r²SCAN, harmonic, at constant volume gives MgNiGe (space group Pnma) a harmonic heat capacity at 298 K by r2SCAN of 69.6 J/(mol K).

r²SCAN, harmonic, at constant volume predicts that Nb4SnC2 (space group Cmcm) (element: Nb) has a harmonic heat capacity at 298 K by r2SCAN of 145.6 J/(mol K).